Calculated properties

* Fe$_{2}$SnSb$_{2}$ [C2/c]: r2SCAN E_above_hull 175 meV/atom, cohesive energy E$_{c}$ 3.37 eV per atom, density of states at the Fermi energy 0.62 per eV per atom, unrenormalised electronic heat capacity coefficient 7.30 mJ/(mol K²), density 7.48 g cm⁻³, formation energy with SOC 0.169 eV per atom
* Yb3Ni13B2 [P6/mmm]: r2SCAN E_above_hull 6 meV/atom, cohesive energy E$_{c}$ 4.71 eV per atom, density of states at the Fermi energy 1.25 per eV per atom, unrenormalised electronic heat capacity coefficient 53.1 mJ/(mol K²), density 9.69 g cm⁻³
* Ti$_{2}$Ta$_{5}$ [R$\bar{3}$m], under uniaxial strain of +1% in the [11$\bar{2}$0] direction: PBEsol+DMFT linear specific heat coefficient γ 31.129 mJ/(mol K²)
* Sr3Pd4Si4 [Immm]: r2SCAN E_above_hull 16 meV/atom, cohesive energy E$_{c}$ 4.45 eV per atom, density of states at the Fermi energy 0.44 per eV per atom, unrenormalised electronic heat capacity coefficient 11.4 mJ/(mol K²), density 5.77 g cm⁻³
* Bi$_{4}$GeTe$_{7}$ [P$\bar{3}$m1]: r2SCAN+rVV10 C$_{V}$ at 50 K 188 J/(mol K), C$_{V}$ at 100 K 263 J/(mol K), C$_{V}$ at 200 K 289 J/(mol K), C$_{V}$ at 298 K 295 J/(mol K), C$_{V}$ at 600 K 298 J/(mol K), C$_{V}$ at 1000 K 299 J/(mol K)
* SrNb6Sn6 [P6/mmm]: r2SCAN E_above_hull 29 meV/atom, cohesive energy E$_{c}$ 4.87 eV per atom, density of states at the Fermi energy 0.45 per eV per atom, unrenormalised electronic heat capacity coefficient 13.7 mJ/(mol K²), density 7.90 g cm⁻³, formation energy with SOC -0.261 eV per atom
* Nb$_{2}$Co$_{5}$GaB$_{2}$ [P4/mbm]: r2SCAN E_above_hull 24 meV/atom, cohesive energy E$_{c}$ 5.53 eV per atom, density of states at the Fermi energy 0.56 per eV per atom, unrenormalised electronic heat capacity coefficient 13.3 mJ/(mol K²), density 8.66 g cm⁻³
* Ca$_{3}$Tl [Fm$\bar{3}$m]: r2SCAN E_above_hull 150 meV/atom, cohesive energy E$_{c}$ 2.29 eV per atom, density of states at the Fermi energy 0.79 per eV per atom, unrenormalised electronic heat capacity coefficient 7.44 mJ/(mol K²), density 4.13 g cm⁻³, formation energy with SOC -0.226 eV per atom
* Ti$_{4}$CuAlN$_{2}$ [P$\bar{6}$m2]: r2SCAN E_above_hull 65 meV/atom, cohesive energy E$_{c}$ 5.62 eV per atom, density of states at the Fermi energy 0.53 per eV per atom, unrenormalised electronic heat capacity coefficient 9.92 mJ/(mol K²), density 5.06 g cm⁻³
* Ba$_{3}$NiAu [C2/m]: r2SCAN+rVV10 E_above_hull 45 meV/atom, cohesive energy E$_{c}$ 3.35 eV per atom, density of states at the Fermi energy 0.79 per eV per atom, unrenormalised electronic heat capacity coefficient 9.35 mJ/(mol K²), density 5.64 g cm⁻³, formation energy with SOC -0.271 eV per atom
* Ti3Sb2 [Pnma]: r2SCAN E_above_hull 28 meV/atom, cohesive energy E$_{c}$ 4.37 eV per atom, density of states at the Fermi energy 0.53 per eV per atom, unrenormalised electronic heat capacity coefficient 6.20 mJ/(mol K²), density 6.40 g cm⁻³, formation energy with SOC -0.536 eV per atom
* Mg$_{2}$IrAu [P4/mmm]: r2SCAN E_above_hull 22 meV/atom, cohesive energy E$_{c}$ 3.98 eV per atom, density of states at the Fermi energy 0.31 per eV per atom, unrenormalised electronic heat capacity coefficient 2.92 mJ/(mol K²), density 11.51 g cm⁻³, formation energy with SOC -0.481 eV per atom
* KNiUS$_{3}$ [Cmcm]: r2SCAN E_above_hull 0.0 meV/atom, cohesive energy E$_{c}$ 4.79 eV per atom, density of states at the Fermi energy 0.26 per eV per atom, unrenormalised electronic heat capacity coefficient 3.72 mJ/(mol K²), density 5.18 g cm⁻³, formation energy with SOC -1.487 eV per atom
* Ba$_{3}$MgRh$_{2}$O$_{9}$ [P$\bar{3}$m1]: r2SCAN E_above_hull 30 meV/atom, cohesive energy E$_{c}$ 5.03 eV per atom, density of states at the Fermi energy 0.24 per eV per atom, unrenormalised electronic heat capacity coefficient 8.4 mJ/(mol K²), density 6.68 g cm⁻³
* Co$_{2}$Pt$_{3}$Ni$_{2}$ [I4mm], under uniaxial strain of +1.2% in the [110] direction: PBEsol+DMFT linear specific heat coefficient γ 128.45 mJ/(mol K²)
* TiAu$_{6}$Ag [C2/m]: PBEsol+DMFT linear specific heat coefficient γ 11.096 mJ/(mol K²)
* GdNi4Si [Cmmm]: r2SCAN+DMFT at 600 K with a fixed double counting minimum of the magnetic-ion character at the VBM and at the CBM (DMFT, 0 if gapless or if the gap is set by a wide band) 0.00 %, electronic heat capacity coefficient by DMFT 9.84 mJ/(mol K²)
* Ca$_{3}$PdBi$_{3}$ [C2/m]: r2SCAN+rVV10 E_above_hull 63 meV/atom, cohesive energy E$_{c}$ 3.50 eV per atom, density of states at the Fermi energy 0.37 per eV per atom, unrenormalised electronic heat capacity coefficient 6.09 mJ/(mol K²), density 7.11 g cm⁻³, formation energy with SOC -0.810 eV per atom
* NaBeP [P6$_{3}$/mmc]: a learned potential, harmonic, at constant volume, without any electrons' part, on a structure that the potential relaxed and DFT didn't MLIP harmonic C$_{V}$(298 K) 60.3 J/(mol K)
* Nb$_{12}$RuAl$_{3}$ [Pmmm]: r2SCAN E_above_hull 13 meV/atom, cohesive energy E$_{c}$ 6.14 eV per atom, density of states at the Fermi energy 0.91 per eV per atom, unrenormalised electronic heat capacity coefficient 34.2 mJ/(mol K²), density 7.79 g cm⁻³
* Sr$_{2}$Ca$_{2}$Sb$_{2}$O [I4/mmm]: r2SCAN, harmonic, at constant volume r2SCAN harmonic phonon heat capacity at 298 K 165.2 J/(mol K)
* In$_{3}$Sn [P4/mmm]: r2SCAN cohesive energy E$_{c}$ 2.56 eV per atom, density of states at the Fermi energy 0.47 per eV per atom, unrenormalised electronic heat capacity coefficient 4.48 mJ/(mol K²), density 7.24 g cm⁻³, formation energy with SOC 0.060 eV per atom
* YMgAl [Imma]: r2SCAN E_above_hull 45 meV/atom, cohesive energy E$_{c}$ 3.46 eV per atom, density of states at the Fermi energy 0.63 per eV per atom, unrenormalised electronic heat capacity coefficient 4.47 mJ/(mol K²), density 3.42 g cm⁻³
* Cd$_{3}$BeS$_{4}$ [I$\bar{4}$2m]: r2SCAN S$_{vib}$ at 50 K 36.0 J/(mol K), S$_{vib}$ at 100 K 89.6 J/(mol K), S$_{vib}$ at 200 K 180.0 J/(mol K), S$_{vib}$ at 298 K 247.2 J/(mol K), S$_{vib}$ at 600 K 377.6 J/(mol K), S$_{vib}$ at 1000 K 477.6 J/(mol K)
* GaVO$_{4}$ [R3c]: a learned potential, harmonic, on a structure that the potential relaxed and DFT didn't edge ratio ν$_{high}$/ν$_{low}$ of the lowest-lying vibrational band gap predicted by an ML potential (1 for a gapless spectrum) 1.07, vibrational zero-point energy calculated with a machine learning force field 76.2 meV/atom, MLIP vibrational entropy S$_{vib}$ at 298 K 126.0 J/(mol K)
* amorphous Al55Si45 oxynitride with 30% N: r2SCAN+rVV10 (remark: a learned potential made the glass) vibrational contribution to the entropy at 300 K 1.49 k_B per atom, zero-point vibrational energy (ZPVE) 99.5 meV/atom
* CrPd$_{2}$ [Pnma]: r2SCAN E_above_hull 0.0 meV/atom, cohesive energy E$_{c}$ 4.05 eV per atom, density of states at the Fermi energy 1.00 per eV per atom, unrenormalised electronic heat capacity coefficient 7.08 mJ/(mol K²), density 9.93 g cm⁻³
* amorphous SiO$_{2}$–Bi$_{2}$O$_{3}$ (75.8 mol% SiO$_{2}$, 24.2 mol% Bi$_{2}$O$_{3}$): r2SCAN+rVV10 (remark: a learned potential made the glass) vibrational contribution to the entropy at 300 K 2.36 k_B per atom, zero-point vibrational energy (ZPVE) 85.1 meV/atom
* V$_{11}$Mn$_{8}$Al$_{5}$ [C2/m]: r2SCAN+DMFT at 600 K with a fixed double counting minimum of the magnetic-ion character at the VBM and at the CBM (DMFT, 0 if gapless or if the gap is set by a wide band) 0.00 %, electronic heat capacity coefficient by DMFT 158 mJ/(mol K²)
* YTiZn2 [P4/mmm]: r2SCAN E_above_hull 78 meV/atom, cohesive energy E$_{c}$ 3.20 eV per atom, density of states at the Fermi energy 0.44 per eV per atom, unrenormalised electronic heat capacity coefficient 4.16 mJ/(mol K²), density 5.91 g cm⁻³
* Ag$_{2}$TeSe$_{4}$ [Pbam]: r2SCAN+rVV10 E_above_hull 89 meV/atom, cohesive energy E$_{c}$ 2.79 eV per atom, density of states at the Fermi energy 0.50 per eV per atom, unrenormalised electronic heat capacity coefficient 8.26 mJ/(mol K²), density 6.36 g cm⁻³, formation energy with SOC 0.015 eV per atom
* Y$_{3}$Au$_{4}$Zn$_{2}$ [Amm2]: r2SCAN+rVV10, harmonic, at constant volume r2SCAN harmonic phonon heat capacity at 298 K 218.7 J/(mol K)